Simulation summary

Q: What does DFT-HSE06 give for ordered Ga₀.₂Al₀.₈Sb (space group Imm2, #44)?
A: The calculated least direct gap is 1.79 eV.
As measured, Ga0.2Al0.8Sb (alloy, F-43m) has a band gap of 1.49 eV (300 K, cast ingot, p-type 8.6e17 to 2.8e18 cm-3, optical).